CdBe<sub>4</sub>Se<sub>5</sub> (No. 119) was studied in r²SCAN+rVV10, where its theoretical density equals 4.73 g/cm³, its formation energy with respect to competing phases equals 43 meV/atom and its energy of cohesion equals 3.89 eV atom⁻¹.
LaNi<sub>2</sub>Cu<sub>3</sub> (No. 191) was studied in DFT (r2SCAN), where its optical reflectivity R at 450 nm equals 57 %, its optical reflectivity R at 550 nm equals 61 %, its optical reflectivity R at 633 nm equals 61 % and its optical reflectivity R at 650 nm equals 62 %.
Within DFT (r2SCAN), YIr<sub>2</sub>O<sub>6</sub> (No. 162) is found to have an elongation of the Wulff shape of 1, an ECS flatness of 1.466, a Wulff-shape surface energy Σγ_hkl A<sub>hkl</sub>/ΣA_hkl of 1.27 J/m², a formation energy of a 5 nm nanoparticle of -1.529 eV atom⁻¹ and a sphericity (Wulff construction) of 0.92.
Within r²SCANh, Na6Cu3Ti2GeO12 (C2/m) (remark: the magnetic order is undecided) is found to have a largest atom-resolved magnetic moment of 0.71 μ_B and a spontaneous magnetization of 0.14 T.
Within hybrid DFT (HSE06), Ba<sub>2</sub>CuSi (No. 160) is found to have an elastic stiffness constant C<sub>13</sub> of 2.72 GPa, an elastic stiffness constant C<sub>33</sub> of 24.85 GPa, an elastic stiffness constant C<sub>44</sub> of 1.01 GPa and a polycrystalline Poisson's ratio ν (Hill average) of 0.312.
a film of YRh<sub>2</sub>(110) on InTaO<sub>4</sub>(010), lattice match 2 was studied in r²SCAN+rVV10 (remark: this method failed a lab check: work of separation), where its ideal work of separation (W<sub>sep</sub>) equals 2.38 J/m².
CrPd3H (Pm-3m) was studied in DFT (r2SCAN), where its CIELAB lightness L* equals 73, its color coordinate a* equals 5, its CIE 1976 b* coordinate equals 1 and its metric chroma C*<sub>ab</sub> equals 5.
The (001) surface of Ta3Nb6H5O7 (P4/mmm) was studied in DFT (r2SCAN), where its specific surface energy equals 1.31 J/m².
Within DFT (r2SCAN), PrFe2Si2 (I4/mmm) is found to have a rigidity modulus of 68.7 GPa, a Young's modulus of 172 GPa, a Poisson's ratio ν of 0.26, a theoretical density of 6.12 g/cm³, a bulk modulus of 117 GPa and a universal anisotropic index of 0.23.
Within r²SCAN+U, CrSb<sub>3</sub>(PO<sub>4</sub>)<sub>6</sub> (No. 146) (absolute temperature 300 K) is found to have an ω at 50% κ<sub>ph</sub> accumulation of 55 1/cm and an ω at 90% κ<sub>ph</sub> accumulation of 227 1/cm.
Within DFT (r2SCAN), Ca<sub>3</sub>CuIrO<sub>6</sub> (No. 15) is found to have a u<sub>rms</sub>(Ca) along a at 298 K of 0.083 angstrom, a root mean square displacement (RMSD) of Ca along the crystallographic b axis at 298 K of 0.084 angstrom, a u<sub>rms</sub> of Ca along c at 298 K of 0.080 angstrom, a u<sub>rms</sub>(Cu) along a at 298 K of 0.075 angstrom, a root mean square displacement (RMSD) of Cu along the crystallographic b axis at 298 K of 0.095 angstrom and a u<sub>rms</sub> of Cu along c at 298 K of 0.072 angstrom.
Within DFT (r2SCAN), EuRhF6 (P-1) is found to have a minimum rhodium–fluorine bond distance d<sub>min</sub> of 1.96 angstrom and a minimum europium–fluorine bond distance d<sub>min</sub> of 2.26 angstrom.